DFT results

Within HSE06+BSE, InLaF6 [Fm-3m, cubic] (remark: doubtful) is found to have a lowest direct exciton binding energy of 2.393 eV, a lowest dipole-allowed exciton energy of 6.142 eV and a 589 nm refractive index with excitonic contributions included of 1.482.
In2Pt3Sc [Cmmm, orthorhombic] was studied in r²SCAN, where its imaginary dielectric function ε2 (interband only) at 0.5 eV equals 103, its imaginary dielectric function ε2 (interband only) at 0.75 eV equals 43, its imaginary dielectric function ε2 (interband only) at 1 eV equals 27, its imaginary dielectric function ε2 (interband only) at 1.25 eV equals 21, its imaginary dielectric function ε2 (interband only) at 1.5 eV equals 24 and its imaginary dielectric function ε2 (interband only) at 2 eV equals 22.
Within HSE, Ni_Al in AlN glass (site-averaged) (remark: this method failed its lab check in oxides; a learned potential made the glass) is found to have an effective correlation energy U_eff at q = -1 of 2.30 eV.
Within r2SCAN+rVV10, NbGa3(001) on top of SrO(100), fit 2 (remark: this method failed a lab check: work of separation) is found to have a work per unit area to separate the interface into two free surfaces of 0.816 J m⁻².
Bi2Mg [I4/mmm, tetragonal] was studied in r2SCAN+rVV10, where its exfoliation energy equals 33.6 meV/Å^2, its E_exfol/atom equals 160 meV atom⁻¹, its N(EF) of the monolayer equals 0.45 per eV per atom, its work function of the layer equals 3.66 eV and its geometric thickness of one layer (without vdW radii) equals 3.01 angstrom.
HfIr2Sc [Fm-3m, cubic] was studied in optB88-vdW, where its heat of formation equals -1.1 eV per atom.
Within HSE, the (1 0 1) surface plane of andalusite (Al2SiO5) (O termination above O and AlSi, from the bulk band edges) is found to have a surface ionization energy of 8.9 eV.
BeCr2B2 [P4/mbm, tetragonal] was studied in r²SCAN, where its unsigned quadrupole coupling constant (QCC) of Be equals 0.118 MHz, its highest pure quadrupole resonance frequency of beryllium equals 0.059 MHz, its EFG Vzz (B) equals 0.38 ×10²¹ V/m², its boron electric field gradient (EFG) asymmetry parameter equals 0.97, its unsigned quadrupole coupling constant (QCC) of B equals 0.373 MHz and its highest pure quadrupole resonance frequency of boron equals 0.214 MHz.